[r2SCAN] SnInRh (I4/mmm, no. 139), 119Sn nuclear gamma resonance (NGR) spectrum: isomer shift at Sn nuclei (CaSnO₃ or SnO₂ standard) = 1.75 mm/s, Sn Mössbauer ΔEQ = 0.55 mm/s, EFG tensor eigenvalue Vzz for Sn = -6.66 ×10²¹ V/m², ηQ(Sn) = 0.00
[r2SCAN] SnFeF₄ (P2₁/c, no. 14), 119Sn nuclear gamma resonance (NGR) spectrum: isomer shift at Sn nuclei (CaSnO₃ or SnO₂ standard) = 4.63 mm/s, Sn Mössbauer ΔEQ = -0.47 mm/s, EFG tensor eigenvalue Vzz for Sn = 5.24 ×10²¹ V/m², ηQ(Sn) = 0.74
[r2SCAN] SnNb₆Sb (Pm3̄, no. 200), 119Sn nuclear gamma resonance (NGR) spectrum: isomer shift at Sn nuclei (CaSnO₃ or SnO₂ standard) = 1.38 mm/s, Sn Mössbauer ΔEQ = 0.00 mm/s
[r2SCAN] Ba3Ga2SnGe (Imm2), 119Sn Mössbauer spectrum: isomer shift at Sn nuclei (CaSnO₃ or SnO₂ standard) = 1.91 mm/s, Sn Mössbauer ΔEQ = 0.84 mm/s, EFG tensor eigenvalue Vzz for Sn = -9.32 ×10²¹ V/m², ηQ(Sn) = 0.77
[r2SCAN] SnCu₂S₃ (Cmc2₁, no. 36), 119Sn nuclear gamma resonance (NGR) spectrum: isomer shift at Sn nuclei (CaSnO₃ or SnO₂ standard) = 1.77 mm/s, Sn Mössbauer ΔEQ = 1.03 mm/s, EFG tensor eigenvalue Vzz for Sn = -11.5 ×10²¹ V/m², ηQ(Sn) = 0.72
[r2SCAN] stannite Cu2MnSnSe4 (I-42m), 119Sn Mössbauer spectrum: isomer shift at Sn nuclei (CaSnO₃ or SnO₂ standard) = 1.92 mm/s, Sn Mössbauer ΔEQ = -0.01 mm/s, EFG tensor eigenvalue Vzz for Sn = 0.08 ×10²¹ V/m², ηQ(Sn) = 0.29
[r²SCAN+rVV10] SnHgBaS₄ (Ama2, no. 40), 119Sn nuclear gamma resonance (NGR) spectrum: isomer shift at Sn nuclei (CaSnO₃ or SnO₂ standard) = 1.34 mm/s, Sn Mössbauer ΔEQ = 0.66 mm/s, EFG tensor eigenvalue Vzz for Sn = -7.70 ×10²¹ V/m², ηQ(Sn) = 0.41
[r2SCAN] Sn₂InIr₂RhY₃ (Amm2, no. 38), 119Sn nuclear gamma resonance (NGR) spectrum: isomer shift at Sn nuclei (CaSnO₃ or SnO₂ standard) = 1.67 mm/s, Sn Mössbauer ΔEQ = 0.26 mm/s, EFG tensor eigenvalue Vzz for Sn = -2.78 ×10²¹ V/m², ηQ(Sn) = 0.83